Compound; Theory; Remark; Result
monoclinic MnPS3(001) with a rhombohedral Pt3Te4(0001) overlayer; r2SCAN+rVV10; this method failed a lab check: work of separation; ideal work of separation 0.28 J/m^2
Pna21 ZnGeN2(010) on P63mc GaN(11-20), fit 2; r2SCAN+rVV10; -; "ideal work of separation 4.11 J/m^2; shortest film–substrate distance 1.89 Å; interfacial dipole shift 0.199 eV"
cubic ScSe(100) with a tetragonal CuMnAs(001) overlayer; r2SCAN+rVV10; -; "ideal work of separation 1.61 J/m^2; shortest film–substrate distance 2.88 Å; ΔΦ (CuMnAs relative to ScSe) 1.47 eV"
cubic PbSe(100) with a rhombohedral Sb2Te2Se(0001) overlayer, lattice match 2; r2SCAN+rVV10; -; "ideal work of separation 0.342 J/m^2; shortest film–substrate distance 3.54 Å; interfacial dipole shift 0.0428 eV"
P6/mmm BaAg5(10-10) on Im-3m W(110), fit 3; r2SCAN+rVV10; -; "ideal work of separation 2.73 J/m^2; shortest film–substrate distance 2.77 Å; ΔΦ (BaAg5 relative to W) -0.841 eV"
monoclinic Ta2O5(110) with a rhombohedral Pd20Te7(11-20) overlayer; r2SCAN+rVV10; this method failed a lab check: work of separation; ideal work of separation 0.89 J/m^2
cubic AlAs(110) with a cubic YPt3(110) overlayer; r2SCAN+rVV10; this method failed a lab check: work of separation; ideal work of separation 3.11 J/m^2
β-Lu2Si2O7(110) with a monoclinic As2Te3(201) overlayer; r2SCAN+rVV10; -; "ideal work of separation 0.33 J/m^2; shortest film–substrate distance 2.96 Å; interfacial dipole shift -0.33 eV"
cubic CdTe(100) with a cubic PbTe(100) overlayer; r2SCAN+rVV10; -; "ideal work of separation 0.559 J/m^2; shortest film–substrate distance 3.12 Å; interfacial dipole shift -0.483 eV"
trigonal CaCd2Sb2(0001) with a hexagonal TaSi2(0001) overlayer; r2SCAN+rVV10; this method failed a lab check: work of separation; ideal work of separation 1.65 J/m^2
stannite Ag2ZnSnS4(001) with a monoclinic La2Si2O7(011) overlayer; r2SCAN+rVV10; -; "ideal work of separation 0.96 J/m^2; shortest film–substrate distance 2.31 Å; interfacial dipole shift -2.03 eV"
Fm-3m Pt(111) on I4/mmm ZrH2(101), fit 2; r2SCAN+rVV10; -; "ideal work of separation 3.89 J/m^2; shortest film–substrate distance 1.98 Å; ΔΦ (Pt relative to ZrH2) 2.05 eV"